Simulation summary

With r²SCAN, we obtain for L10 PtZn in P4/mmm an ε″ (interband, 3 eV) of 10 and an ε″ (interband, 5 eV) of 6.3.
With r²SCAN, we obtain for LaMg11Zn in C2/m a n(La 5d) per atom summed over filled states of 3.2, a DOS-weighted average of E − EF over occupied La 5d states of -1.26 eV, a n(La 4f) per atom summed over filled states of 0.1, a DOS-weighted average of E − EF over occupied La 4f states of -0.91 eV, a n(Zn 3d) per atom summed over filled states of 10 and a DOS-weighted average of E − EF over occupied Zn 3d states of -7.42 eV.
Calculations on Co_Mg in Mg₂Zn₃SeS₄ in I4̄m2, tetragonal with HSE06 yield a (−1/0) charge transition level above the VBM of 3.23 eV and a (−1/0) charge transition level below the CBM of 0.30 eV.
With r²SCAN, we obtain for Ir₂Al₉ in P2₁/c, monoclinic an ε″ (interband, 0.5 eV) of 45, an ε″ (interband, 0.75 eV) of 34, an ε″ (interband, 1 eV) of 31, an ε″ (interband, 1.25 eV) of 34, an ε″ (interband, 1.5 eV) of 31 and an ε″ (interband, 2 eV) of 25.